rhombohedral Ca₅Y₃Se₈ (space group R3̄m, #166)
functional: r2SCAN+rVV10
unscreened free-electron (Drude) plasma energy: 3.85 eV
smallest eigenvalue of the unscreened plasma frequency tensor: 3.51 eV
lowest plasmon energy: 1.75 eV
above-plasmon transparency window width: 1.85 eV
solar absorptivity of the opaque material: 61 %
light transmittance τ_v of a 10 nm layer: 90 %

orthorhombic Tl₂PaTaO₈ (space group Cmmm, #65)
functional: r2SCAN shifted to the HSE06 gap
refractive index at 589 nm for light polarized along a: 2.33
real part of the refractive index for E ∥ b at 589 nm: 2.12
c-axis refractive index at 589 nm: 2.35

monoclinic Y₃ScS₆ (space group P2₁/m, #11), electron carriers
functional: HSE06 with spin–orbit coupling
thermopower at 900 K for a doping level of 1e+18 cm⁻³: -605 uV/K
thermopower at 900 K for a doping level of 1e+19 cm⁻³: -407 uV/K
thermopower at 900 K for a doping level of 1e+20 cm⁻³: -212 uV/K
thermopower at 900 K for a doping level of 1e+21 cm⁻³: -54 uV/K

hexagonal ScMgZn (space group P6₃/mmc, #194)
functional: DFT-r2SCAN
Fermi-level density of states: 0.57 per eV per atom

tetragonal MnCo₂CuN (space group P4/mmm, #123)
functional: DFT-PBEsol
minimum optical phonon frequency ω_min at the Γ point (imaginary modes negative): 119.7 cm⁻¹

tetragonal Sc₂MnGeC (space group P4/mmm, #123)
functional: DFT-r2SCAN
interband contribution to ε_2 at 3 eV: 14
interband contribution to ε_2 at 5 eV: 8.2

CdSbP (space group C2)
functional: r2SCAN+rVV10 and r2SCAN
remark: signs depend on the cell's orientation
piezoelectric charge constant (d16): -1.4 pC/N
piezoelectric charge constant (d21): -2.7 pC/N
piezoelectric charge constant (d22): 2.1 pC/N
piezoelectric charge constant (d23): -4.7 pC/N
piezoelectric charge constant (d25): 6.1 pC/N

monoclinic Cd₂Zn₅FeSnS₉ (space group Cm, #8)
functional: DFT-r2SCAN
D_calc: 4.37 g/cm3
signed distance to the hull of all other phases (positive above): 53 meV per atom
E_coh: 3.23 eV atom⁻¹

orthorhombic Co₄NiPt (space group Pmmm, #47)
functional: DFT-r2SCAN
lightness (L*): 84
a* (CIELAB colour): 0.00
CIELAB yellow-blue coordinate b*: 2
CIELAB chroma C*: 2

Ca3Pt8Bi (space group R3m)
functional: DFT-r2SCAN
V_zz(Bi): 15.8 ×10²¹ V/m²
Bi quadrupolar asymmetry parameter η_Q: 0.00
magnitude of the Bi quadrupole coupling constant: 161 MHz
position of the highest-frequency peak in the bismuth NQR spectrum: 26.9 MHz

monoclinic C₁₂H₁₆Br₂N₄NiO₄ (space group P2₁/c, #14)
functional: r2SCAN+rVV10
convex hull distance ΔE_hull: 144 meV per atom
E_coh: 4.71 eV atom⁻¹
D_calc: 2.06 g/cm3

tetragonal InGa₄Sb₅ (space group I4̄m2, #119)
functional: GW (G0W0 from HSE06)
calculated electronic band gap: 0.84 eV

Ta2NbWRu2 (space group Cmmm)
functional: mBEEF
atomic volume: 15.7 A^3/atom

glassy Si₀.₇₁Al₀.₂₉O₁.₀₆₇N₀.₅₂₅
functional: r2SCAN with HSE06's shift
remark: a learned potential made the glass
calculated Tauc band gap: 5.400 eV
refractive index at a wavelength of 633 nm: 1.697

monoclinic CuHgSe₂ (space group P2₁/c, #14)
functional: DFT-r2SCAN
D_calc: 7.87 g/cm3
signed distance to the hull of all other phases (positive above): 112 meV per atom
E_coh: 2.47 eV atom⁻¹
Fermi-level density of states: 0.03 per eV per atom

ErAs (100) on an AgI (100) substrate
functional: r2SCAN+rVV10
remark: this method failed a lab check: work of separation
ideal work of separation (W_sep): 0.599 J/m2

MnInCrO4 (space group Imma), at 300 K
functional: r2SCAN+U
phonon thermal conductivity (κ_ph): 22 W/(m·K)
isotope-pure lattice thermal conductivity (LTC): 22 W/(m·K)
κ_L at 100 nm grain size: 8.9 W/(m·K)
lattice component of thermal diffusivity: 8.3 mm²/s
volumetric heat capacity at constant volume: 2.68 MJ/(m³ K)
anharmonic phonon line width in % of frequency (heat-capacity-weighted average): 0.98

monoclinic Sr₃Fe₂TcO₉ (space group C2/m, #12)
functional: r2SCAN+U
calculated electronic band gap: 0.00 eV

tetragonal niobium phosphide (NbP) (space group I4₁md, #109), electron carriers
functional: HSE06 with spin–orbit coupling
thermopower at 900 K for a doping level of 1e+18 cm⁻³: -9 uV/K
thermopower at 900 K for a doping level of 1e+19 cm⁻³: -11 uV/K
thermopower at 900 K for a doping level of 1e+20 cm⁻³: -34 uV/K
thermopower at 900 K for a doping level of 1e+21 cm⁻³: -95 uV/K

orthorhombic Mn₂PdN (space group Pmmn, #59)
functional: DFT-r2SCAN
average net Bader charge per Mn atom: 1.09 e
average net Bader charge per Pd atom: -0.59 e
average net Bader charge per N atom: -1.59 e

In0.4375Al0.5625As0.8125P0.1875/Hg0.375Zn0.625S0.5Te0.5 on InAs0.0625P0.9375(110)
functional: HSE06 with spin–orbit coupling
remark: this method failed a lab check: barrier for electrons
conduction band discontinuity ΔE_c (positive if higher in Hg₀.₃₇₅Zn₀.₆₂₅S₀.₅Te₀.₅): -0.333 eV

orthorhombic lead(II,IV) oxide (Pb₃O₄) (space group Pbam, #55)
functional: r2SCAN+rVV10
D_calc: 9.87 g/cm3
signed distance to the hull of all other phases (positive above): 19 meV per atom
E_coh: 4.14 eV atom⁻¹
experiment: Pb3O4 (minium, P42/mbc): density 9.1 g/cm³ (given as specific gravity); Pb3O4 (tetragonal, P42/mbc): cohesive energy 3.3927 eV per atom (0 K)

monoclinic Ti₂PtGe₂ (space group C2/m, #12)
functional: DFT-r2SCAN
formation energy: -0.67 eV atom⁻¹

triclinic TiTaV₂O₆ (space group P1, #1)
functional: r2SCAN+U shifted to the HSE06 gap
calculated onset–gap separation (E_onset − E_gap): 0.17 eV
direct absorption onset at α = 10 μm⁻¹: 2.50 eV
optical absorption coefficient for vertical transitions at a wavelength of 589 nm: 0.00 per μm
limiting efficiency of a 0.5-micrometre-thick solar cell based on the direct absorption spectrum: 16.1 %